First-principles data

r²SCAN+rVV10 gives Ho(OH)2Cl (P21/m, #11) an interlayer distance in the bulk crystal of 6.28 Å and a distance of closest approach between atoms of different layers of 2.45 Å.